## Br6KMoNa (space group #163)
r²SCAN+U+rVV10 results
electrons per atom (filled shells, K 3p): 6.0
band centre from the valence band top (filled shells, K 3p): -12.04 eV
electrons per atom (filled shells, Mo 4d): 4.5
band centre from the valence band top (filled shells, Mo 4d): -3.00 eV
electrons per atom (filled shells, Br 4p): 5.4
band centre from the valence band top (filled shells, Br 4p): -1.54 eV

## Al2CrHf6 (space group #189)
DFT-r2SCAN results
electrons per atom (filled shells, Hf 5d): 3.0
band centre from the Fermi level (filled shells, Hf 5d): -1.59 eV
electrons per atom (filled shells, Cr 3d): 5.1
band centre from the Fermi level (filled shells, Cr 3d): -1.98 eV
electrons per atom (filled shells, Al 3p): 2.4
band centre from the Fermi level (filled shells, Al 3p): -2.30 eV

## Li3Pb2US6 (space group C2/m)
DFT-r2SCAN results
electrons per atom (filled shells, S 3p): 4.7
band centre from the valence band top (filled shells, S 3p): -2.14 eV

## Ge3Nb3Sc2 (space group #38)
DFT-r2SCAN results
electrons per atom (filled shells, Ge 4p): 3.0
band centre from the Fermi level (filled shells, Ge 4p): -3.13 eV

## LaAlH6 (space group R-3m)
DFT-r2SCAN results
electrons per atom (filled shells, H 1s): 1.2
band centre from the valence band top (filled shells, H 1s): -2.44 eV

## Ca3IrAg2 (space group Cmmm)
DFT-r2SCAN results
electrons per atom (filled shells, Ir 5d): 8.8
band centre from the Fermi level (filled shells, Ir 5d): -1.75 eV
electrons per atom (filled shells, Ag 4d): 9.9
band centre from the Fermi level (filled shells, Ag 4d): -5.11 eV

## tristrontium magnesium disilicate (Sr3MgSi2O8) (space group #164)
DFT-r2SCAN results
electrons per atom (filled shells, Si 3p): 0.9
band centre from the valence band top (filled shells, Si 3p): -3.51 eV
electrons per atom (filled shells, O 2p): 5.3
band centre from the valence band top (filled shells, O 2p): -2.04 eV

## RuSe5Y6 (space group #12)
DFT-r2SCAN results
electrons per atom (filled shells, Y 4d): 2.0
electrons per atom (filled shells, Ru 4d): 7.4
band centre from the Fermi level (filled shells, Ru 4d): -2.21 eV
electrons per atom (filled shells, Se 4p): 4.7
band centre from the Fermi level (filled shells, Se 4p): -4.67 eV

## Cl8SnSr3 (space group #139)
r²SCAN+rVV10 results
electrons per atom (filled shells, Sn 5s): 2.0
band centre from the valence band top (filled shells, Sn 5s): -4.33 eV
electrons per atom (filled shells, Sn 5p): 1.2
electrons per atom (filled shells, Cl 3p): 5.7
band centre from the valence band top (filled shells, Cl 3p): -2.11 eV

## PtC10N2H8Br2Cl2 (space group #2)
r²SCAN+rVV10 results
electrons per atom (filled shells, C 2p): 2.6
band centre from the valence band top (filled shells, C 2p): -5.73 eV
electrons per atom (filled shells, Br 4p): 5.0
band centre from the valence band top (filled shells, Br 4p): -3.15 eV
electrons per atom (filled shells, Cl 3p): 5.5
band centre from the valence band top (filled shells, Cl 3p): -2.46 eV

## MnO6PaSc (space group #149)
r²SCAN+U results
electrons per atom (filled shells, Pa 5f): 1.4
band centre from the valence band top (filled shells, Pa 5f): -1.92 eV
electrons per atom (filled shells, O 2p): 4.8
band centre from the valence band top (filled shells, O 2p): -2.21 eV

## AgSe3TlU (space group #63)
r²SCAN+rVV10 results
electrons per atom (filled shells, U 5f): 2.9
electrons per atom (filled shells, Se 4p): 4.5

## N8Sr4Th3U (space group #166)
DFT-r2SCAN results
electrons per atom (filled shells, Th 6d): 1.8
band centre from the Fermi level (filled shells, Th 6d): -3.51 eV
electrons per atom (filled shells, Th 5f): 0.6
band centre from the Fermi level (filled shells, Th 5f): -2.78 eV
electrons per atom (filled shells, U 6d): 1.9
band centre from the Fermi level (filled shells, U 6d): -3.76 eV

## Ba2CaIr (space group #71)
r²SCAN+rVV10 results
electrons per atom (filled shells, Ba 5p): 6.0
band centre from the Fermi level (filled shells, Ba 5p): -13.82 eV
electrons per atom (filled shells, Ir 5d): 8.9
band centre from the Fermi level (filled shells, Ir 5d): -1.78 eV

## Li4Pu3S8Zr (space group #166)
DFT-r2SCAN results
electrons per atom (filled shells, Pu 6d): 2.1
electrons per atom (filled shells, Pu 5f): 5.4
band centre from the Fermi level (filled shells, Pu 5f): -1.05 eV
electrons per atom (filled shells, Zr 4d): 2.6
electrons per atom (filled shells, S 3p): 4.7
band centre from the Fermi level (filled shells, S 3p): -3.97 eV

## C14H28N2O8 (space group #2)
r²SCAN+rVV10 results
electrons per atom (filled shells, N 2p): 3.1
band centre from the valence band top (filled shells, N 2p): -6.37 eV

## InMoZr6 (space group #148)
DFT-r2SCAN results
electrons per atom (filled shells, Zr 4d): 3.1
band centre from the Fermi level (filled shells, Zr 4d): -1.50 eV
electrons per atom (filled shells, Mo 4d): 5.4
band centre from the Fermi level (filled shells, Mo 4d): -1.56 eV
electrons per atom (filled shells, In 5s): 1.1
band centre from the Fermi level (filled shells, In 5s): -6.24 eV

## Ge2NbSc2 (space group #127)
DFT-r2SCAN results
electrons per atom (filled shells, Sc 3d): 1.9
band centre from the Fermi level (filled shells, Sc 3d): -1.74 eV
electrons per atom (filled shells, Nb 4d): 4.3
band centre from the Fermi level (filled shells, Nb 4d): -1.55 eV
electrons per atom (filled shells, Ge 4s): 1.3
band centre from the Fermi level (filled shells, Ge 4s): -8.80 eV

## Ag2CuHgF6 (space group P21/c)
r²SCAN+U results
electrons per atom (filled shells, F 2p): 5.7
band centre from the valence band top (filled shells, F 2p): -3.78 eV

## BiO6ScTe (space group #163)
DFT-r2SCAN results
electrons per atom (filled shells, Te 5s): 0.7
band centre from the valence band top (filled shells, Te 5s): -9.80 eV
electrons per atom (filled shells, Te 5p): 1.2
band centre from the valence band top (filled shells, Te 5p): -5.83 eV
electrons per atom (filled shells, O 2p): 5.0
band centre from the valence band top (filled shells, O 2p): -2.95 eV

## BFeMnO4 (space group #62)
r²SCAN+U results
electrons per atom (filled shells, O 2p): 5.1
band centre from the valence band top (filled shells, O 2p): -4.71 eV

## C32H22Cl2N2O4Pd (space group #2)
r²SCAN+rVV10 results
electrons per atom (filled shells, N 2p): 3.5
band centre from the valence band top (filled shells, N 2p): -5.57 eV
electrons per atom (filled shells, H 1s): 0.7
band centre from the valence band top (filled shells, H 1s): -6.03 eV
electrons per atom (filled shells, Pd 4d): 8.7
band centre from the valence band top (filled shells, Pd 4d): -1.60 eV

## barium triselenide (BaSe3) (space group #113)
r²SCAN+rVV10 results
electrons per atom (filled shells, Ba 5p): 6.0
band centre from the valence band top (filled shells, Ba 5p): -12.55 eV
electrons per atom (filled shells, Se 4p): 4.5
band centre from the valence band top (filled shells, Se 4p): -2.49 eV

## K2MgP2S6 (space group #14)
r²SCAN+rVV10 results
electrons per atom (filled shells, K 3p): 6.0
band centre from the valence band top (filled shells, K 3p): -12.80 eV
electrons per atom (filled shells, P 3p): 2.9
electrons per atom (filled shells, S 3p): 4.8
band centre from the valence band top (filled shells, S 3p): -1.98 eV